compound & symmetry & method & result \\
\hline
Cu2PdSiTe4 & I-42m & r2SCAN+rVV10 & mean Bader charge (Cu) 0.20 e; mean Bader charge (Pd) -0.18 e; mean Bader charge (Si) 0.72 e; mean Bader charge (Te) -0.24 e \\
Pt2YMg4 & #136 & r2SCAN+SOC & density of states within about 0.4 eV of the Fermi level 0.501 states/eV per atom \\